According to MACE-MPA-0 (machine-learned potential), Cd<sub>3</sub>SnSe<sub>3</sub>Te (Amm2) has a cell volume of 416.1 Å³ and a number of atoms in the cell of 16.
According to r2SCAN+U, Mg<sub>9</sub>HfV<sub>3</sub>O<sub>14</sub> (Pm) has a cell volume (Z = 2) of 538.4 Å³.
According to DFT (r2SCAN), Na2CuSiO4 (P42/m) has a cell volume of 197.4 Å³, a number of formula units Z of 2 and a volume per atom of 12.34 Å³.
According to r2SCAN+rVV10, Pb<sub>3</sub>Cd<sub>4</sub>Te<sub>5</sub>F<sub>4</sub> (P-4m2) has a cell volume of 430.7 Å³ and a number of formula units Z of 1.
At the DFT (PBEsol) level, Na<sub>4</sub>LiI<sub>5</sub> (R-3m) shows a cell volume (hexagonal axes, 30 atoms) of 940.7 Å³.
At the MACE-MPA-0 (machine-learned potential) level, ScY<sub>2</sub>Ga<sub>2</sub>N<sub>5</sub> (R3m) shows a cell volume (hexagonal axes) of 454.2 Å³ and a number of atoms in the cell of 30.
At the DFT (PBEsol) level, HoFeC<sub>2</sub> (Amm2) shows a cell volume of 92.72 Å³ and a number of formula units Z of 2.
According to DFT (r2SCAN), Pt<sub>3</sub>PbB (P4mm) has a cell volume (5 atoms) of 81.60 Å³.
At the DFT (PBE) level, rock-salt ThN (Fm-3m) shows a cell volume of 138.6 Å³ and a number of atoms in the cell of 8.
According to PET-MAD-S 1.6 (machine-learned potential), wurtzite ZnS has a cell volume of 78.45 Å³ and a number of formula units Z of 2.
At the PET-OMat-S (machine-learned potential) level, H4FeO2Cl2 (C2/m) (remark: doubtful: it relaxed to a cell whose proportions differ from the given one's by over 8%) shows a cell volume (Z = 2) of 251.4 Å³.
At the DFT (r2SCAN) level, ZnHf(SO<sub>4</sub>)<sub>3</sub> (R3c) shows a cell volume (hexagonal axes) of 1487 Å³, a number of atoms in the cell of 102 and a volume per atom of 14.58 Å³.
At the DFT (PBEsol) level, Sc2Te (P4/nmm) shows a cell volume of 146.9 Å³ and a number of atoms in the cell of 6.
At the DFT (PBE) level, CuCdGe2O6 (R3) shows a cell volume (hexagonal axes, 30 atoms) of 330.5 Å³.
According to vdW-DF-cx, BaMn<sub>2</sub>In<sub>2</sub> (I4/mmm) has a cell volume (10 atoms) of 250.2 Å³.
According to DFT (r2SCAN), CrB-type YSi (Cmcm) has a cell volume (8 atoms) of 173.7 Å³.